Cl6MnNa2Sn (R3, rhombohedral); PET-OMat-S (machine-learned potential); volume per atom: 26.2 Å³ per atom
In2Pd3Y (P-3m1, trigonal); r²SCAN; R at λ = 450 nm: 33 %; R at λ = 550 nm: 48 %; R at λ = 633 nm: 59 %; R at λ = 650 nm: 63 %
H3Li2Rh (Immm, orthorhombic), spin-orbit: if heavy; linear response in r2SCAN; electron-phonon coupling constant λ: 0.38
B2BiFO4 (P3_2, trigonal), Bi vacancy (V_Bi), at the allowed chemical potentials that minimize its formation energy; r2SCAN with HSE06 band edges (remark: further charges may be stable); formation energy (EF = Eg/2): 1.72 eV
AgAl2CoIr2Ti2 (P-4m2, tetragonal), 193Ir Mössbauer spectroscopy; r²SCAN; mean isomer shift δ with respect to metallic iridium: 1.17 mm/s
AgCuZr (P-6m2, hexagonal); LDA; density of states N(E) averaged over approximately EF ± 0.2 eV: 0.629 states/eV per atom; ⟨vF⟩: 4.835 10⁵ m/s
Ba2Sb3Sr2 (C2/m, monoclinic); r2SCAN+rVV10; hole effective mass along the a axis: 1.1 m_e; effective mass of holes in the b direction: 1.6 m_e; mh* (⊥ ab plane): 8.5 m_e
O4RhTa (I4_1md, tetragonal), n-type carriers; HSE06 with spin–orbit coupling; Seebeck coefficient (1e+18 cm⁻³ doping, 900 K): -764 uV/K; Seebeck coefficient (1e+19 cm⁻³ doping, 900 K): -566 uV/K; Seebeck coefficient (1e+20 cm⁻³ doping, 900 K): -368 uV/K; Seebeck coefficient (1e+21 cm⁻³ doping, 900 K): -178 uV/K
indium phosphide (InP), Cr at an interstitial site (Cr_i); r2SCAN+rVV10 with HSE06 band edges (remark: further charges may be stable); no. of unpaired electrons for defect charge +2: 4; no. of unpaired electrons for defect charge +1: 5
C11H16N4O2S (P-1); r2SCAN+rVV10; E_hull: 229 meV atom⁻¹; cohesive energy: 4.57 eV atom⁻¹; crystallographic density Dx: 1.45 g/cm³
tin monoxide (SnO) (Pmn2_1, orthorhombic), substitutional Cl impurity at the O site (Cl_O); r2SCAN+rVV10 with HSE06 band edges (remark: further charges may be stable); zero-phonon line for hole capture in charge state -1: 1.54 eV; E_rel (h⁺ capture at q = -1): 0.56 eV; avg. phonon energy (h⁺ capture at q = -1): 23 meV; classical nonradiative hole-trapping barrier (defect charge -1 before capture): 0.44 eV; peak photon energy emitted if hole capture by the -1 charge state is radiative: 0.98 eV; PL band width W(300 K) for hole capture by the -1 state: 0.41 eV
thallium(0001)–1L-MoSi2N4 interface; r2SCAN+rVV10; energy per unit area to separate the interface into unrelaxed slabs: 0.329 J m-2; equilibrium interlayer distance deq: 3.412 Å; work function Φ of the contact: 3.593 eV; ΔE_vac on adding the sheet: -0.050 eV